Simulation summary

| Compound | Symmetry | Method | Result |
|---|---|---|---|
| Mg6Pd3Ag | No. 11 | r²SCAN | minimum Mg–Pd interatomic distance 2.67 Å; minimum Mg–Ag interatomic distance 2.82 Å; minimum Mg–Mg interatomic distance 2.83 Å |
| Rb2TlFeF6 | P21/c | r2SCAN+U | minimum Fe–F interatomic distance 1.95 Å; minimum Tl–F interatomic distance 2.67 Å; minimum Rb–F interatomic distance 2.82 Å |
| Ti2Au6Al | No. 136 | r²SCAN | minimum Au–Al interatomic distance 2.66 Å; minimum Ti–Au interatomic distance 2.72 Å |
| Ba2CaPt4Bi3 | No. 115 | r2SCAN+rVV10 | minimum Pt–Bi interatomic distance 2.73 Å; minimum Ca–Pt interatomic distance 2.85 Å; minimum Ba–Pt interatomic distance 3.54 Å |
| Fr2Rb3H5 | No. 12 | r2SCAN+rVV10 | minimum Rb–H interatomic distance 2.73 Å; minimum Fr–H interatomic distance 3.20 Å |
| LaCu4In | F-43m | r²SCAN | minimum Cu–Cu interatomic distance 2.57 Å; minimum Cu–In interatomic distance 3.05 Å; minimum La–Cu interatomic distance 3.06 Å |
| FeCoSb6 | C2/m | r²SCAN | minimum Co–Sb interatomic distance 2.53 Å; minimum Fe–Sb interatomic distance 2.56 Å |
| Pr2(HPO3)3·H2O | P21/c | r²SCAN | minimum H–O interatomic distance 0.98 Å; minimum H–P interatomic distance 1.40 Å; minimum P–O interatomic distance 1.50 Å; minimum Pr–O interatomic distance 2.35 Å |
| YHf3Zr2N6 | No. 12 | r²SCAN | minimum Hf–N interatomic distance 2.21 Å; minimum Zr–N interatomic distance 2.32 Å; minimum Y–N interatomic distance 2.37 Å |
| CsPaOS2 | No. 11 | r2SCAN+rVV10 | minimum Pa–O interatomic distance 1.86 Å; minimum Pa–S interatomic distance 2.69 Å; minimum Cs–O interatomic distance 2.96 Å |
| Fe8Co2Rh | C2/m | r²SCAN | minimum Fe–Co interatomic distance 2.43 Å; minimum Fe–Fe interatomic distance 2.46 Å; minimum Fe–Rh interatomic distance 2.53 Å |
| Fe6Ge2N | No. 123 | r²SCAN | minimum Fe–N interatomic distance 1.91 Å; minimum Fe–Fe interatomic distance 2.51 Å; minimum Fe–Ge interatomic distance 2.57 Å |
| Zr6MoRu5 | No. 65 | r²SCAN | minimum Zr–Ru interatomic distance 2.82 Å; minimum Zr–Mo interatomic distance 2.83 Å |
| Zr6MnIr5 | Cmmm | r²SCAN | minimum Zr–Ir interatomic distance 2.81 Å; minimum Zr–Mn interatomic distance 2.85 Å |
| Sr6Ag2NS | P21/c | r2SCAN+rVV10 | minimum Sr–N interatomic distance 2.60 Å; minimum Sr–S interatomic distance 2.93 Å; minimum Sr–Ag interatomic distance 3.28 Å |
| yttrium oxytungstate (Y2WO6) | No. 19 | r²SCAN | minimum W–O interatomic distance 1.85 Å; minimum Y–O interatomic distance 2.23 Å |
| FeSbO2At | No. 11 | r2SCAN+rVV10 | minimum Fe–O interatomic distance 2.00 Å; minimum Sb–O interatomic distance 2.00 Å; minimum Fe–At interatomic distance 2.65 Å |
| HfFeC | No. 189 | r²SCAN | minimum Fe–C interatomic distance 2.14 Å; minimum Hf–C interatomic distance 2.42 Å |
| KSn2VF8 | No. 2 | r2SCAN+U+rVV10 | minimum V–F interatomic distance 1.89 Å; minimum Sn–F interatomic distance 2.11 Å; minimum K–F interatomic distance 2.58 Å |
| Sr2Pt3AuAl4 | P-4m2 | r²SCAN | minimum Pt–Al interatomic distance 2.53 Å; minimum Au–Al interatomic distance 2.56 Å; minimum Sr–Pt interatomic distance 3.35 Å |
| EuRhAl4Si2 | No. 123 | r²SCAN | minimum Si–Si interatomic distance 2.34 Å; minimum Rh–Al interatomic distance 2.50 Å; minimum Eu–Si interatomic distance 3.17 Å |
| Nb2Mo2AlC3 | No. 194 | r²SCAN | minimum Mo–C interatomic distance 2.08 Å; minimum Nb–C interatomic distance 2.22 Å; minimum Mo–Al interatomic distance 2.85 Å |
| BaSrF2 | R-3m | r²SCAN | minimum Sr–F interatomic distance 2.43 Å; minimum Ba–F interatomic distance 2.72 Å |
| TlSr2ScO5 | No. 46 | r²SCAN | minimum Sc–O interatomic distance 2.05 Å; minimum Tl–O interatomic distance 2.09 Å; minimum Sr–O interatomic distance 2.51 Å |
| Ti5Al2C2N | R-3m | r²SCAN | minimum Ti–C interatomic distance 2.07 Å; minimum Ti–N interatomic distance 2.09 Å; minimum Ti–Al interatomic distance 2.84 Å |
| C18H10Cl2O2 | No. 2 | r2SCAN+rVV10 | minimum C–H interatomic distance 1.08 Å; minimum C–O interatomic distance 1.21 Å; minimum C–C interatomic distance 1.35 Å; minimum C–Cl interatomic distance 1.78 Å |
| Ca7SBr12 | No. 148 | r2SCAN+rVV10 | minimum Ca–Br interatomic distance 2.86 Å; minimum Ca–S interatomic distance 2.91 Å |
| BaSrTeSe | No. 160 | r2SCAN+rVV10 | minimum Sr–Se interatomic distance 3.20 Å; minimum Ba–Se interatomic distance 3.30 Å; minimum Sr–Te interatomic distance 3.32 Å |
| LiLaCl4 | No. 88 | r2SCAN+rVV10 | minimum Li–Cl interatomic distance 2.37 Å; minimum La–Cl interatomic distance 2.87 Å |
| ZrTaRu2 | P4/mmm | r²SCAN | minimum Ta–Ru interatomic distance 2.77 Å; minimum Zr–Ru interatomic distance 2.77 Å |
| Ag2CdSiSe3S | No. 8 | r2SCAN+rVV10 | minimum Si–S interatomic distance 2.14 Å; minimum Si–Se interatomic distance 2.28 Å; minimum Ag–S interatomic distance 2.49 Å; minimum Cd–S interatomic distance 2.60 Å |
| Y3Ru2Ge2 | Pbcm | r²SCAN | minimum Ru–Ge interatomic distance 2.50 Å; minimum Y–Ru interatomic distance 2.85 Å |